## MoNi14Ga (space group P4/mmm)
r²SCAN results
Ga NQCC (absolute value): 1.26 MHz
highest-frequency Ga NQR line: 0.632 MHz

## HfZrNi4Ga2 (space group P-6m2)
r²SCAN results
Zr NQCC (absolute value): 23.6 MHz
highest-frequency Zr NQR line: 7.08 MHz
electric field gradient V<sub>zz</sub> at Ga: 11.1 ×10²¹ V/m²
EFG asymmetry parameter η at the Ga site: 0.00
Ga NQCC (absolute value): 45.8 MHz
highest-frequency Ga NQR line: 22.9 MHz

## HoNiGe (space group Pnma)
r²SCAN results
Ge NQCC (absolute value): 31.2 MHz
highest-frequency Ge NQR line: 5.17 MHz

## Ba<sub>6</sub>N<sub>3</sub>H<sub>2</sub>I (space group P-3m1)
r²SCAN+rVV10 results
I NQCC (absolute value): 277 MHz
highest-frequency I NQR line: 83.0 MHz

## Hf<sub>2</sub>NbSe<sub>6</sub> (space group C2/m)
r²SCAN+rVV10 results
Nb NQCC (absolute value): 47.1 MHz
highest-frequency Nb NQR line: 7.60 MHz

## Ba<sub>6</sub>Ge<sub>2</sub>N (space group P2<sub>1</sub>/c)
r²SCAN results
N NQCC (absolute value): 0.243 MHz
highest-frequency N NQR line: 0.235 MHz

## Sc<sub>2</sub>Zr<sub>2</sub>N<sub>3</sub> (space group C2/m)
r²SCAN results
Zr NQCC (absolute value): 27.1 MHz
highest-frequency Zr NQR line: 8.13 MHz

## BaAsS<sub>2</sub> (space group P2<sub>1</sub>/c)
r²SCAN+rVV10 results
As NQCC (absolute value): 123 MHz
highest-frequency As NQR line: 65.2 MHz

## ScHf<sub>2</sub>Fe<sub>4</sub>Ge<sub>4</sub> (space group Immm)
r²SCAN results
Hf NQCC (absolute value): 886 MHz
highest-frequency Hf NQR line: 189 MHz
electric field gradient V<sub>zz</sub> at Fe: -3.90 ×10²¹ V/m²
EFG asymmetry parameter η at the Fe site: 0.18

## C<sub>16</sub>H<sub>32</sub>CoN<sub>2</sub>O<sub>16</sub>P<sub>4</sub> (space group P-1)
r²SCAN+rVV10 results
Co NQCC (absolute value): 103 MHz
highest-frequency Co NQR line: 21.4 MHz

## Hf<sub>6</sub>NiAs<sub>2</sub> (space group P-62m)
r²SCAN results
As NQCC (absolute value): 15.9 MHz
highest-frequency As NQR line: 7.95 MHz

## Ba<sub>2</sub>EuB<sub>6</sub>O<sub>12</sub> (space group R-3)
r²SCAN results
Eu NQCC (absolute value): 389 MHz
highest-frequency Eu NQR line: 117 MHz
electric field gradient V<sub>zz</sub> at B: 2.54 ×10²¹ V/m²
EFG asymmetry parameter η at the B site: 0.64
B NQCC (absolute value): 2.49 MHz
highest-frequency B NQR line: 1.33 MHz

## LaScGeO<sub>5</sub> (space group C2/c)
r²SCAN results
Sc NQCC (absolute value): 45.3 MHz
highest-frequency Sc NQR line: 9.71 MHz
electric field gradient V<sub>zz</sub> at Ge: 2.82 ×10²¹ V/m²
EFG asymmetry parameter η at the Ge site: 0.18
Ge NQCC (absolute value): 13.4 MHz
highest-frequency Ge NQR line: 2.22 MHz

## C14H20N6O8S2Zn (space group P-1)
r²SCAN+rVV10 results
S NQCC (absolute value): 36.0 MHz
highest-frequency S NQR line: 18.3 MHz

## La<sub>2</sub>Ni<sub>4</sub>InSb<sub>3</sub> (space group P-4m2)
r²SCAN results
In NQCC (absolute value): 234 MHz
highest-frequency In NQR line: 39.0 MHz

## monoclinic UCr2Na2S6 (space group C2/m)
r²SCAN results
Cr NQCC (absolute value): 2.38 MHz
highest-frequency Cr NQR line: 1.19 MHz

## K<sub>2</sub>Cu(SO<sub>4</sub>)Cl<sub>2</sub> (space group Pnma)
r²SCAN+U results
S NQCC (absolute value): 3.67 MHz
highest-frequency S NQR line: 2.03 MHz

## Cu<sub>6</sub>GaGe (space group P-6m2)
r²SCAN results
Ge NQCC (absolute value): 5.17 MHz
highest-frequency Ge NQR line: 0.861 MHz

## HfNiGa (space group P-62c)
r²SCAN results
Ga NQCC (absolute value): 12.3 MHz
highest-frequency Ga NQR line: 7.09 MHz

## Y<sub>2</sub>SnI<sub>2</sub> (space group R-3m)
r²SCAN+rVV10 results
I NQCC (absolute value): 40.8 MHz
highest-frequency I NQR line: 12.2 MHz

## Ti<sub>2</sub>Ta<sub>2</sub>Mo (space group C2/m)
r²SCAN results
Ta NQCC (absolute value): 201 MHz
highest-frequency Ta NQR line: 40.3 MHz
electric field gradient V<sub>zz</sub> at Mo: 4.45 ×10²¹ V/m²
EFG asymmetry parameter η at the Mo site: 0.00
Mo NQCC (absolute value): 2.37 MHz
highest-frequency Mo NQR line: 0.710 MHz

## CaN<sub>2</sub> (space group C2/c)
r²SCAN results
N NQCC (absolute value): 0.440 MHz
highest-frequency N NQR line: 0.359 MHz

## MgGaAl (space group P-6m2)
r²SCAN results
Ga NQCC (absolute value): 30.3 MHz
highest-frequency Ga NQR line: 15.1 MHz
electric field gradient V<sub>zz</sub> at Al: 0.84 ×10²¹ V/m²
EFG asymmetry parameter η at the Al site: 0.00
Al NQCC (absolute value): 2.99 MHz
highest-frequency Al NQR line: 0.897 MHz

## BaHgGeSe<sub>4</sub> (space group Ama2)
r²SCAN+rVV10 results
Ge NQCC (absolute value): 12.8 MHz
highest-frequency Ge NQR line: 2.08 MHz

## Nb2MoCr (space group P4/mmm)
r²SCAN results
Cr NQCC (absolute value): 3.67 MHz
highest-frequency Cr NQR line: 1.84 MHz

## K<sub>4</sub>CaPu<sub>3</sub>O<sub>12</sub> (space group Im-3m)
r²SCAN+U results
Ca NQCC (absolute value): 0.035 MHz
highest-frequency Ca NQR line: 0.008 MHz

## LaPdGeP (space group P4/nmm)
r²SCAN results
Ge NQCC (absolute value): 5.33 MHz
highest-frequency Ge NQR line: 0.889 MHz
electric field gradient V<sub>zz</sub> at P: 3.69 ×10²¹ V/m²
EFG asymmetry parameter η at the P site: 0.00

## InSn4Bi (space group C2/m)
r²SCAN results
Bi NQCC (absolute value): 130 MHz
highest-frequency Bi NQR line: 21.7 MHz

## LaMnSb<sub>2</sub> (space group P4/nmm)
r²SCAN+rVV10 results
Mn NQCC (absolute value): 9.40 MHz
highest-frequency Mn NQR line: 2.82 MHz

## CrZn<sub>6</sub> (space group Fm-3m)
r²SCAN results
Zn NQCC (absolute value): 22.1 MHz
highest-frequency Zn NQR line: 6.37 MHz

## NH<sub>4</sub>CaBr<sub>3</sub> (space group P2<sub>1</sub>)
r²SCAN+rVV10 results
N NQCC (absolute value): 0.108 MHz
highest-frequency N NQR line: 0.091 MHz

## CaAu4In (space group Cmmm)
r²SCAN results
In NQCC (absolute value): 16.6 MHz
highest-frequency In NQR line: 2.68 MHz